DFT results

ordered WS0.25Te1.75 in Cm by rev-vdW-DF2 → conventional cell volume (24 atoms) 590.7 Å³
MoW4C5 in P-6m2 by r2SCAN-L → conventional cell volume 105.3 Å³, number of formula units Z 1
Pd3IrSi4 in P4mm by PBEsol → conventional cell volume (8 atoms) 111.9 Å³
ordered Hf0.5Zr0.5S2 in P3m1 by r2SCAN+rVV10 → conventional cell volume (6 atoms) 136.9 Å³